Simulation summary

The 99Ru Mössbauer effect in VRuB [P6̄2m] was studied in r2SCAN, where its isomer shift (IS) at the Ru site relative to Ru metal equals 0.01 mm/s, its ruthenium nuclear quadrupole coupling e²Qq equals 0.60 mm/s, its ruthenium electric field gradient (V_zz) equals 7.69 ×10²¹ V/m² and its (V_xx − V_yy)/V_zz at the Ru site equals 0.08.
Within r2SCAN, the 99Ru Mössbauer spectrum of CaRu2Ga2B [P4/mmm] is found to have an isomer shift (IS) at the Ru site relative to Ru metal of -0.34 mm/s, a ruthenium nuclear quadrupole coupling e²Qq of 0.62 mm/s, a ruthenium electric field gradient (V_zz) of 8.01 ×10²¹ V/m² and a (V_xx − V_yy)/V_zz at the Ru site of 0.86.
The 99Ru Mössbauer effect in Y₂ZrRu [Imm2] was studied in r2SCAN, where its isomer shift (IS) at the Ru site relative to Ru metal equals 0.05 mm/s, its ruthenium nuclear quadrupole coupling e²Qq equals -0.88 mm/s, its ruthenium electric field gradient (V_zz) equals -11.3 ×10²¹ V/m² and its (V_xx − V_yy)/V_zz at the Ru site equals 0.52.
Within r2SCAN, the 99Ru Mössbauer spectrum of KNaRuF6 [P-31c] is found to have an isomer shift (IS) at the Ru site relative to Ru metal of -0.33 mm/s, a ruthenium nuclear quadrupole coupling e²Qq of 1.98 mm/s, a ruthenium electric field gradient (V_zz) of 25.6 ×10²¹ V/m² and a (V_xx − V_yy)/V_zz at the Ru site of 0.06.